First-principles data

PdTh<sub>6</sub>Ge<sub>2</sub> in I4/mcm by DFT-r2SCAN → unit cell volume (36 atoms) 985.3 Å³
Pt<sub>4</sub>TaSe<sub>8</sub>Te<sub>2</sub> in P3m1 by optPBE-vdW → unit cell volume 359.2 Å³, number of atoms in the cell 15